[DFT-PBEsol] AuSi(100) surface (Cmcm): work function = 4.66 eV
[DFT-r2SCAN] Au3Ag2In (P-6m2): energy of formation = 0.02 eV per atom